First-principles data

formula & symmetry & theory & remark & result \\
\hline
W4Rh & I4/mmm & MACE-MPA-0 (machine-learned potential) & - & cell volume 155.6 Å³; number of formula units Z 2 \\
Ga2Al3N5 & R3m, rhombohedral & r²SCAN & - & unit cell volume (hexagonal axes) 324.5 Å³; number of formula units Z 3; volume per atom 10.82 Å³ \\
ZrNb2CN2 & Immm, orthorhombic & MACE-MPA-0 (machine-learned potential) & - & unit-cell volume (12 atoms) 138.3 Å³ \\
ZrS & P4/nmm & r²SCAN & - & cell volume V (Z = 2) 72.00 Å³; volume per atom 18.00 Å³ \\
Mg2ZnHgSe2Te2 & Amm2 & B1WC & - & volume of the conventional unit cell 457.4 Å³; number of atoms in the cell 16 \\
Y2Mn2O5 & P-4m2, tetragonal & r2SCAN+U & - & unit cell volume (9 atoms) 126.4 Å³ \\
AlB2-type LuB2 & - & GGA-PBEsol & - & unit-cell volume (Z = 1) 32.58 Å³ \\
Sr2IrPt & R3m, rhombohedral & r²SCAN & - & unit cell volume (hexagonal axes) 409.7 Å³; number of atoms in the cell 12 \\
Pb5STe4 & Immm & BLYP & - & unit cell volume 733.3 Å³; number of atoms in the cell 20 \\
Zn7Se6Te & R3m & GGA-PBEsol & - & cell volume V (hexagonal axes) 971.1 Å³; number of formula units Z 3 \\
BaSrC2O6 & Pm, monoclinic & vdW-DF3-opt2 & - & conventional cell volume 144.1 Å³; number of formula units Z 1 \\
PdPt2CoGe2 & P-6m2, hexagonal & r²SCAN & - & conventional cell volume 84.83 Å³; number of formula units Z 1; volume per atom 14.14 Å³ \\
B1-MoN & Fm-3m & PET-MAD-S 1.6 (machine-learned potential) & - & cell volume 81.18 Å³; number of formula units Z 4; volume per atom 10.15 Å³ \\
AgCuAs2Te2 & Pmn21 & GGA-PBE & - & cell volume (12 atoms) 331.0 Å³ \\
Mg3ZnO4 & C2/m, monoclinic & GGA-PBE & - & unit cell volume 155.7 Å³; number of formula units Z 2 \\
BeCd2HgSe4 & Pm, monoclinic & PET-OMAD-S (machine-learned potential) & - & conventional cell volume 199.6 Å³; number of formula units Z 1; volume per atom 24.95 Å³ \\
K2CaMgAs2 & P-4m2, tetragonal & r²SCAN & - & unit cell volume 179.2 Å³; number of formula units Z 1; volume per atom 29.87 Å³ \\
Ta2TiMoS8 & Pmm2 & DFT-LDA & - & unit-cell volume (Z = 1) 212.6 Å³ \\
AcCoPaO5 & C2/c, monoclinic & r2SCAN+U & - & volume of the unit cell (32 atoms) 512.3 Å³ \\
ZrSn2S2Se4 & P3m1 & rVV10 & - & volume of the unit cell (Z = 1) 229.6 Å³; volume per atom 25.51 Å³ \\
orthorhombic I & - & B3LYP & it relaxed far from the starting structure & volume of the conventional unit cell 764.6 Å³; number of atoms in the cell 8; volume per atom 95.58 Å³ \\
Y3ZnIn2 & P4/mmm & PET-OMat-S (machine-learned potential) & - & unit cell volume (Z = 1) 152.2 Å³; volume per atom 25.36 Å³ \\
SnS2 & I-42d, tetragonal & r2SCAN+rVV10 & - & volume of the unit cell 324.2 Å³; number of atoms in the cell 12 \\
ZnHfO3 & Pnma, orthorhombic & r²SCAN & - & volume of the unit cell (20 atoms) 224.3 Å³ \\
Sc5Zr4N10 & C2/m, monoclinic & r²SCAN & - & cell volume V 461.7 Å³; number of formula units Z 2 \\
Rb2PO3 & C2/m, monoclinic & r²SCAN & - & volume of the conventional unit cell (24 atoms) 480.7 Å³ \\
Hg2Mo3I7Br & P-1, triclinic & r2SCAN+rVV10 & - & cell volume V 906.4 Å³; number of formula units Z 2 \\
Ca(OH)2 & C2/c, monoclinic & HSE & - & cell volume 394.4 Å³; number of atoms in the cell 40 \\
In4SeS3 & Cm, monoclinic & rVV10 & - & unit cell volume 453.7 Å³; number of formula units Z 2 \\
Ba24MoTe15O72 & P3m1, trigonal & r²SCAN & - & cell volume 1712 Å³; number of formula units Z 1; volume per atom 15.29 Å³ \\
Fe2RuZn & Fm-3m & SevenNet-l3i5 (machine-learned potential) & - & unit-cell volume 207.2 Å³; number of atoms in the cell 16 \\
Al2O3 & Pnma & GGA-PBEsol & doubtful: two programs disagree under PBEsol & volume of the unit cell (20 atoms) 219.8 Å³; volume per atom 10.99 Å³ \\